Calculated properties

Ti8GeSi7 [P-1], (1-11) surface, ending in GeSi3 over 4 Ti | r²SCAN | surface energy per unit area: 1.51 J/m2
silver indium sulfide (AgInS₂) [R-3m], (11-20) slab | r²SCAN | surface energy per unit area: 0.40 J/m2
Na₃Sr₃Sb₂Bi [P-62m], (10-10) slab, thickness t = 7.1 Å | r2SCAN+D4 | surface energy per unit area: 0.72 J/m2
AuPN₂ [I-42d], (301) slab | r²SCAN (remark: perhaps lowered by a distortion) | surface energy per unit area: 0.63 J/m2